- rock-salt NbC, temperature: 300 K: r²SCAN (remark: metallic, and in good metals electrons carry most of the heat; the lattice part leaves out scattering by electrons, so may be too high) carrier thermal conductivity at room temperature according to the Wiedemann–Franz law 31 W/(m K), phonon thermal conductivity 230 W/(m K), isotopically pure lattice thermal conductivity 230 W/(m K), lattice thermal conductivity at a crystallite size of 100 nm 68 W/(m K), thermal diffusivity of the lattice 83 mm²/s, constant-volume volumetric heat capacity ρc_v 2.75 MJ/(m³ K), anharmonic phonon line width in % of frequency (heat-capacity-weighted average) 0.15; vs observed: thermal conductivity 14.2 W/(m K) (fcc)